First-principles data

crystal & symmetry & method & remark & result \\
\hline
LuBi$_{3}$Nb$_{12}$O$_{36}$ (lutetium bismuth niobium oxide) & No. 8 & r²SCANh & - & total magnetic moment 0.00 μB per formula unit \\
AgAsOF4 & I-4 & r²SCAN+rVV10 & - & total magnetic moment per formula unit 0.00 μB \\
TaV$_{5}$C$_{4}$ (tantalum vanadium carbide) & No. 12 & r²SCAN & - & total magnetic moment per formula unit 0.00 μB \\
Ba2Sc4Ac2O11 & Pmmm & GGA-PBE & - & net moment 0.00 μB/formula unit \\
V-Cr-Ir-Fe compound VCrIr$_{3}$Fe$_{3}$ & No. 187 & optB88-vdW & doubtful; another spin order may be lower & magnetic moment 3.39 μB/formula unit \\
Ce$_{3}$Si$_{2}$S$_{8}$Br & No. 15 & r²SCAN & - & total spin moment 1.00 μB/formula unit \\
Cs3AuGe4 & Pmmn & r²SCAN & - & magnetic moment per formula unit 0.00 μB \\
BaIr$_{2}$C (barium iridium carbide) & No. 123 & r²SCAN & - & magnetic moment per formula unit 0.00 μB \\
Sr$_{2}$CrPbO$_{6}$ (strontium chromium lead oxide) & No. 225 & HSE & another spin order may be lower & net moment 2.0 μB per formula unit \\
ZrNiGe (zirconium nickel germanide) & No. 62 & GGA-PBE & - & net magnetic moment per formula unit 0.00 μB \\
Ru$_{2}$VCr$_{2}$N$_{5}$ (ruthenium vanadium chromium nitride) & No. 160 & r²SCAN & doubtful; another spin order may be lower & net magnetic moment per formula unit 5.55 μB \\
L12 Cu$_{3}$Au & No. 221 & r²SCAN & - & magnetic moment per formula unit 0.00 μB \\
SrZnHf$_{2}$O$_{6}$ (strontium zinc hafnium oxide) & No. 148 & r²SCAN & - & net magnetic moment 0.00 μB/formula unit \\
Bi2Sn2Te5 & P-3m1 & HSE & - & net moment 0.00 μB/formula unit \\
LuZnFeO$_{4}$ (lutetium zinc iron oxide) & No. 160 & HSE & - & magnetic moment 0.00 μB per formula unit \\
AcAl$_{11}$GeO$_{17}$N$_{2}$ & No. 36 & GGA-PBEsol & - & total spin moment 0.00 μB per formula unit \\